At the r2SCAN meta-GGA level, HfVP (P-62m) shows a total magnetic moment of 1.33 μB per formula unit.

According to r2SCAN meta-GGA, BaInAsO (#36) has a magnetic moment of 0.00 μB/formula unit.

According to r2SCAN meta-GGA, MnSnN₂ (#122) has a total spin moment of 0.00 μB/formula unit.

According to DFT (PBE), TlAgSe2 (P-31m) has a net moment per formula unit of 0.00 μB.

At the r2SCAN meta-GGA level, MnRuIr₃ (#12) shows a net moment of 0.00 μB/formula unit.

At the PBE+U level, Rb₂LiV₃F₁₂ (#166) (remark: another spin order may be lower) shows a net magnetic moment of 5.99 μB per formula unit.

According to r2SCAN meta-GGA, Li₅CoOF₅ (#65) (remark: another spin order may be lower) has a total spin moment of 2.94 μB per formula unit.

According to rev-vdW-DF2, LiGeCl3 (P63) has a net moment per formula unit of 0.00 μB.